At the r²SCAN level, strontium osmium oxide (Sr₇Os₄O₁₉) in C2/m (T = 600 K) shows a cubic forces at classical thermal displacements percent of harmonic of 24, a four phonon percent of heat carrying phonons scattering of 18 and a tunnelling percent of conductivity of 48.
At the r²SCAN level, Cu1 P3 Si2 in Cc (T = 300 K) shows a cubic forces at classical thermal displacements percent of harmonic of 16 and a four phonon percent of heat carrying phonons scattering of 5.
At the r2SCAN+rVV10 level, CrPSeS3 in C2/m (at 600 K) shows a cubic forces at classical thermal displacements percent of harmonic of 23, a four phonon percent of heat carrying phonons scattering of 9 and a tunnelling percent of conductivity of 3.
According to r²SCAN, Ba2 Cu1 O1 P1 in P2₁/m (T = 300 K) has a cubic forces at classical thermal displacements percent of harmonic of 22, a four phonon percent of heat carrying phonons scattering of 7 and a tunnelling percent of conductivity of 6.
At the r²SCAN level, weberite Sr₂Sb₂O₇ (T = 300 K) shows a cubic forces at classical thermal displacements percent of harmonic of 14, a four phonon percent of heat carrying phonons scattering of 15 and a tunnelling percent of conductivity of 12.
According to r²SCAN, scheelite-type AgTcO4 in I41/a (at 300 K) has a cubic forces at classical thermal displacements percent of harmonic of 15, a four phonon percent of heat carrying phonons scattering of 23 and a tunnelling percent of conductivity of 31.
According to r²SCAN, Ba1 K1 O4 P1 in Pnma (T = 300 K) has a cubic forces at classical thermal displacements percent of harmonic of 14.
According to r2SCAN+U, Mn2TiO6 in P-31m (at 600 K) has a cubic forces at classical thermal displacements percent of harmonic of 18, a four phonon percent of heat carrying phonons scattering of 10 and a tunnelling percent of conductivity of 8.
At the r2SCAN+U level, rubidium niobium vanadium chloride (Rb₂Nb₆VCl₁₈) in R3̄ (T = 600 K) shows a cubic forces at classical thermal displacements percent of harmonic of 22, a four phonon percent of heat carrying phonons scattering of 22 and a tunnelling percent of conductivity of 30.
At the r2SCAN+U level, barium nickel fluoride (BaNiF₅) in P2₁2₁2₁ (T = 600 K) shows a cubic forces at classical thermal displacements percent of harmonic of 27, a four phonon percent of heat carrying phonons scattering of 15 and a tunnelling percent of conductivity of 40.
At the r2SCAN+U level, TbMnO3 in Pnma (at 600 K) shows a cubic forces at classical thermal displacements percent of harmonic of 21, a four phonon percent of heat carrying phonons scattering of 11 and a tunnelling percent of conductivity of 19.
According to r²SCAN, lithium thorium phosphide (Li₂ThP₂) in P3̄m1 (T = 600 K) has a cubic forces at classical thermal displacements percent of harmonic of 25, a four phonon percent of heat carrying phonons scattering of 8 and a tunnelling percent of conductivity of 5.
At the r2SCAN+U level, Ba2Co(AsO4)2 in P-1 (at 600 K) shows a cubic forces at classical thermal displacements percent of harmonic of 22, a four phonon percent of heat carrying phonons scattering of 19 and a tunnelling percent of conductivity of 30.
At the r²SCAN level, N4 Si1 Sn1 Zn2 in I4̄ (T = 600 K) shows a cubic forces at classical thermal displacements percent of harmonic of 19, a four phonon percent of heat carrying phonons scattering of 9 and a tunnelling percent of conductivity of 1.
According to r2SCAN+rVV10, indium chromium selenide (InCrSe₃) in Pnma (T = 600 K) has a cubic forces at classical thermal displacements percent of harmonic of 25, a four phonon percent of heat carrying phonons scattering of 15 and a tunnelling percent of conductivity of 5.
At the r²SCAN level, Ba3AlN3 in P63/m (at 600 K) shows a cubic forces at classical thermal displacements percent of harmonic of 27, a four phonon percent of heat carrying phonons scattering of 19 and a tunnelling percent of conductivity of 22.